1. CaSiF6 (space group R-3): DFT-PBE volume of the conventional unit cell (hexagonal axes) 370.3 Å³, number of formula units Z 3
2. cubic magnesium oxide (MgO2) (space group Pa-3, no. 205): SevenNet-l3i5 (machine-learned potential) unit cell volume (Z = 4) 117.5 Å³
3. γ-Nb4N3: DFT-PBEsol unit cell volume (Z = 2) 162.3 Å³, volume per atom 11.60 Å³
4. monoclinic In4Se3S (space group Cm, no. 8): PBE+D3(BJ) unit cell volume 457.1 Å³, number of formula units Z 2
5. E-phase TiNiSi: PET-OMat-S (machine-learned potential) unit-cell volume (12 atoms) 158.2 Å³
6. trigonal intermetallic Cu3AuSn2 (space group P-3m1, no. 164): DFT (LDA) cell volume (Z = 1) 95.36 Å³, volume per atom 15.89 Å³
7. VFe2Sn (space group Fm-3m): DFT-PBE (remark: not the ground state; doubtful) cell volume V (Z = 4) 214.8 Å³
8. GdGe39SbSe32S7 (space group P1): DFT (r2SCAN) conventional cell volume (80 atoms) 2006 Å³
9. trigonal niobium vanadium carbide (NbVC) (space group P3m1, no. 156): DFT (r2SCAN) cell volume (3 atoms) 37.50 Å³
10. monoclinic intermetallic Fe2PdMn6 (space group C2/m, no. 12): DFT-PBEsol (remark: not the ground state; doubtful) unit cell volume (18 atoms) 197.6 Å³
11. Cd5Zn2Se7 (space group R3m): Stillinger-Weber (force field) volume of the unit cell (hexagonal axes, 42 atoms) 1098 Å³
12. tetragonal hafnium nitride (Hf4N3) (space group I4/mmm, no. 139): DFT-PBEsol volume of the unit cell 182.2 Å³, number of formula units Z 2, volume per atom 13.01 Å³
13. orthorhombic intermetallic TiTaBi2 (space group Cmce, no. 64): r²SCAN+rVV10 volume of the conventional unit cell (64 atoms) 1597 Å³
14. monoclinic SmIO5 (space group C2/c, no. 15): hybrid DFT (HSE06) conventional cell volume 398.7 Å³, number of formula units Z 4
15. cubic iridium niobium antimonide (Ir2NbSb) (space group Fm-3m, no. 225): r²SCAN+rVV10 unit cell volume (16 atoms) 270.1 Å³
16. PtGe (space group F-43m): DFT-PBE volume of the unit cell 178.3 Å³, number of atoms in the cell 8
17. orthorhombic lithium calcium antimonide (LiCaSb) (space group Pnma, no. 62): r²SCAN+rVV10 volume of the unit cell (Z = 4) 290.9 Å³
18. tetragonal strontium aluminum phosphide (SrAlP) (space group P4/nmm, no. 129): SevenNet-l3i5 (machine-learned potential) unit cell volume (Z = 2) 159.8 Å³
19. tetragonal intermetallic Ca2MgCu4Ga3 (space group P-4m2, no. 115): DFT-PBEsol unit cell volume (10 atoms) 177.5 Å³, volume per atom 17.75 Å³
20. monoclinic AlAsO4 (space group P2/c, no. 13): hybrid DFT (HSE06) cell volume V 104.9 Å³, number of atoms in the cell 12
21. tetragonal intermetallic UIrGa5 (space group P4/mmm, no. 123): DFT-PBE cell volume 127.3 Å³, number of atoms in the cell 7
22. tetragonal intermetallic RuCuAl2 (space group P4mm, no. 99): revTPSS cell volume V (Z = 3) 157.1 Å³
23. V4W (space group R-3m): DFT (r2SCAN) volume of the conventional unit cell (hexagonal axes, Z = 3) 206.7 Å³
24. ScNbO4 (space group F-43m): r²SCAN+D3(BJ)-ATM unit cell volume 679.0 Å³, number of formula units Z 4
25. tetragonal intermetallic CaPdZnGa2 (space group I-4m2, no. 119): DFT-PBEsol unit cell volume 184.2 Å³, number of formula units Z 2, volume per atom 18.42 Å³
26. zinc-blende SiGe (space group F-43m, no. 216): DFT-PBEsol unit-cell volume 171.6 Å³, number of formula units Z 4
27. cubic intermetallic PtNiAl2 (space group Fm-3m, no. 225): DFT-PBEsol unit cell volume 209.7 Å³, number of atoms in the cell 16, volume per atom 13.10 Å³
28. rhombohedral Ga3Se3S (space group R-3m, no. 166): DFT (LDA) volume of the unit cell (hexagonal axes) 881.3 Å³, number of atoms in the cell 42, volume per atom 20.98 Å³
29. cubic intermetallic BaCaZnCd (space group F-43m, no. 216): DFT (r2SCAN) volume of the unit cell 502.2 Å³, number of atoms in the cell 16
30. orthorhombic lithium chromium vanadium oxide (LiCrVO4) (space group Imma, no. 74): r²SCAN+U unit-cell volume 281.4 Å³, number of formula units Z 4
31. rhombohedral magnesium cadmium copper sulfide (Mg2CdCuS4) (space group R3m, no. 160): SG4 volume of the conventional unit cell (hexagonal axes) 407.6 Å³, number of formula units Z 3
32. orthorhombic actinium tantalum oxide (AcTaO4) (space group Cmc21, no. 36): DFT-PBEsol cell volume V (Z = 4) 336.0 Å³